Computed values

Compound	Space group	Functional	Result
trigonal Sn<sub>2</sub>Zn<sub>2</sub>S<sub>3</sub>Se	P3m1, trigonal	DFT (LDA)	cell volume 198.5 Å³; number of atoms in the cell 8
Ta2B9	P31m	DFT (r2SCAN)	cell volume 92.51 Å³; number of atoms in the cell 11
monoclinic Ta<sub>3</sub>Al<sub>3</sub>Bi<sub>4</sub>	Cm, monoclinic	r2SCAN+rVV10	cell volume (160 atoms) 3872 Å³
InAlSb2	P3m1	DFT (LDA)	cell volume (4 atoms) 123.3 Å³
B1 germanium carbide	-	GFN1-xTB (tight binding)	cell volume (Z = 4) 85.11 Å³; volume per atom 10.64 Å³
GdWN3	P21/m	DFT (r2SCAN)	cell volume 158.1 Å³; number of atoms in the cell 10
orthorhombic CaPd<sub>5</sub>AlGa	Cmmm, orthorhombic	DFT-PBEsol	cell volume (32 atoms) 494.8 Å³
tetragonal LiAgCu<sub>2</sub>I<sub>4</sub>	P-42m, tetragonal	r2SCAN+rVV10	cell volume 225.1 Å³; number of formula units Z 1; volume per atom 28.14 Å³
rhombohedral LuBi<sub>2</sub>ScO<sub>6</sub>	R3, rhombohedral	r2SCAN+D4	cell volume (hexagonal axes, Z = 3) 429.6 Å³
alpha-dipotassium carbonate	-	DFT (r2SCAN)	cell volume (Z = 2) 195.1 Å³
Sr2AuN	R3m	DFT (r2SCAN)	cell volume (hexagonal axes) 291.1 Å³; number of formula units Z 3; volume per atom 24.26 Å³
BiInSb2Te6	R3m	rVV10	cell volume (hexagonal axes, Z = 3) 1026 Å³
SnGeSi6	P1	DFT (r2SCAN)	cell volume 526.9 Å³; number of formula units Z 3; volume per atom 21.95 Å³
rhombohedral Bi<sub>3</sub>Se<sub>4</sub>	R-3m, rhombohedral	r2SCAN+D3(BJ)	cell volume (hexagonal axes, Z = 3) 610.6 Å³
rhombohedral Li<sub>4</sub>AgI<sub>5</sub>	R3m, rhombohedral	HSEsol	cell volume (hexagonal axes) 968.7 Å³; number of formula units Z 3; volume per atom 32.29 Å³
monoclinic In<sub>4</sub>Al<sub>2</sub>As<sub>5</sub>Sb	Cm, monoclinic	PET-OMAD-S (machine-learned potential)	cell volume (24 atoms) 655.8 Å³
chalcopyrite lithium gallium telluride	-	vdW-DF2	cell volume 529.9 Å³; number of formula units Z 4; volume per atom 33.12 Å³
tetragonal Na<sub>2</sub>CdSnSe<sub>4</sub>	I-42m, tetragonal	r2SCAN+rVV10	cell volume 481.1 Å³; number of atoms in the cell 16
rhombohedral Y<sub>4</sub>V<sub>5</sub>Ni<sub>3</sub>	R-3m, rhombohedral	DFT (r2SCAN)	cell volume (hexagonal axes, Z = 3) 656.3 Å³
1T-MnO2	P-3m1	rVV10	cell volume 32.10 Å³; number of formula units Z 1
rhombohedral P<sub>2</sub>Te<sub>2</sub>S	R-3m, rhombohedral	rVV10	cell volume (hexagonal axes, 15 atoms) 366.5 Å³
hexagonal Hf<sub>3</sub>Nb<sub>3</sub>Ge<sub>2</sub>Si	P-62m, hexagonal	DFT (r2SCAN)	cell volume (9 atoms) 161.7 Å³; volume per atom 17.96 Å³
monoclinic Hf<sub>2</sub>VN<sub>3</sub>	C2/m, monoclinic	DFT-PBEsol	cell volume 125.0 Å³; number of atoms in the cell 12
monoclinic Ba<sub>15</sub>ZnO<sub>4</sub>F<sub>24</sub>	Cm, monoclinic	DFT (r2SCAN)	cell volume (88 atoms) 1849 Å³
tetragonal PdSe (palladium(II) selenide)	P4<sub>2</sub>/mbc, tetragonal	DFT (r2SCAN)	cell volume 963.8 Å³; number of atoms in the cell 48
tetragonal K<sub>5</sub>Te<sub>3</sub>	I4/m, tetragonal	r2SCAN+rVV10	cell volume (Z = 4) 1184 Å³
AgPt3Cu2Al10	Amm2	DFT (r2SCAN)	cell volume 475.4 Å³; number of atoms in the cell 32; volume per atom 14.86 Å³
HgZnSeTe	Pmn21	r2SCAN+SOC	cell volume 227.2 Å³; number of formula units Z 2
orthorhombic Sm<sub>4</sub>GaSbS<sub>9</sub>	Aea2, orthorhombic	revPBE+D3	cell volume (120 atoms) 2624 Å³; volume per atom 21.87 Å³
orthorhombic In<sub>2</sub>Ga<sub>2</sub>N<sub>3</sub>As	Pmm2, orthorhombic	PET-MAD-S 1.6 (machine-learned potential)	cell volume (8 atoms) 127.0 Å³
orthorhombic CaIrAs	Pnma, orthorhombic	DFT (r2SCAN)	cell volume 222.6 Å³; number of atoms in the cell 12; volume per atom 18.55 Å³
YHfTaO6	P-31c	DFT (LDA)	cell volume 228.1 Å³; number of atoms in the cell 18; volume per atom 12.67 Å³